Calculated properties

With DFT-PBEsol, we obtain for monoclinic TaWSiC3 (Cm) a volume of the unit cell of 147.0 Å³ and a number of atoms in the cell of 12. With DFT-r2SCAN, we obtain for cubic Bi2Ru2O7 (Fd-3m) a conventional cell volume (88 atoms) of 1104 Å³. With optPBE-vdW, we obtain for tetragonal BaPtIrGe2 (I-4m2) a volume of the conventional unit cell of 224.3 Å³, a number of atoms in the cell of 10 and a volume per atom of 22.43 Å³. Calculations on orthorhombic MnCo2Ir5 (Amm2) with DFT-r2SCAN yield a cell volume V of 213.9 Å³ and a number of formula units Z of 2. Calculations on Ti3TaRu3Co (P4mm) with MACE-MPA-0 (machine-learned potential) yield a conventional cell volume of 116.6 Å³ and a number of atoms in the cell of 8. Calculations on tetragonal CoO2 (I4/m) with DFT-r2SCAN yield a volume of the conventional unit cell (Z = 8) of 248.4 Å³ and a volume per atom of 10.35 Å³. Calculations on TiRh4Al3 (P4/mmm) with DFT-HSE06 yield a unit-cell volume (8 atoms) of 107.8 Å³. Calculations on Hf2CoSb (P21/m) with PET-OMat-S (machine-learned potential) yield a cell volume V (8 atoms) of 156.0 Å³. Calculations on rhombohedral ordered AlP0.75Sb0.25 (R3m) with DFT-PBEsol yield a conventional cell volume (hexagonal axes, 24 atoms) of 537.5 Å³. Calculations on hexagonal ScPtGa (P63/mmc) with DFT-PBEsol yield a volume of the conventional unit cell (6 atoms) of 99.75 Å³. Calculations on cubic NbRu2Ti (Fm-3m) with PW91 yield a unit cell volume (16 atoms) of 244.8 Å³. With SevenNet-l3i5 (machine-learned potential), we obtain for Hf3Ta2RuN6 (P3m1) a unit-cell volume (12 atoms) of 135.3 Å³.